DFT results

[r2SCAN] cristobalite-like boron phosphate (remark: signs depend on the cell's orientation): electrons' part of the Pockels coefficient (r63) = -0.54 pm/V, electrons' part of the Pockels coefficient (r41) = -0.54 pm/V, electrons' part of the Pockels coefficient (r13) = -0.05 pm/V, electrons' part of the Pockels coefficient (r51) = -0.05 pm/V
[DD-RSH-CAM] 2H-aluminum nitride, Ag substitutional on Al: transition level above valence band (+4/+1) = 0.22 eV, transition level below conduction band (+4/+1) = 6.25 eV, transition level above valence band (+1/0) = 1.74 eV, transition level below conduction band (+1/0) = 4.73 eV, transition level above valence band (0/-1) = 2.30 eV, transition level below conduction band (0/-1) = 4.17 eV
[r2SCAN] Rb3KBi2O5 (Cm): electron effective mass = 1.40 electron masses
[PBEsol+DMFT at 600 K with a fixed double counting] Co13Pd4B2 (Cmmm), double counting: fixed, bands: pbesol, kelvin: 600: magnetic ions' share of the states at the poorer edge of the gap by DMFT, taken as 0 if there is no gap or a wide band sets it = 0.00 %, mean lasting moment of the Co atoms by DMFT = 1.26 μB
[r2SCAN] Ti2V4Au3C3 (C2/c): states at Fermi level with spin-orbit coupling = 0.60 per eV per atom
[r2SCAN+rVV10] P-3m1 Mg(OH)2(0001) on Fm-3m TaC(100) (remark: this method missed its lab check): static permittivity of the film along the normal = 4.05
[r2SCAN] Pd2Au3Sn2 (C2/m): unscreened plasma energy of free electrons = 5.92 eV, least unscreened plasma energy over polarisations = 5.31 eV, lowest plasmon = 11.58 eV, plasmonic quality −ε1/ε2 at 633 nm = 0.55, sunlight absorbed by an opaque piece = 32 %, daylight through a 10 nm film = 25 %
[HSE06] BaMgLaTaO6 (F-43m): calculated band gap = 5.13 eV